| crystal | symmetry | functional | result |
|---|---|---|---|
| ZnYMgGe₂ | P3m1 | DFT (LDA) | cell volume (5 atoms) 102.2 Å³ |
| zincblende ZnO | - | DFT-PBE | cell volume 99.73 Å³; number of atoms in the cell 8 |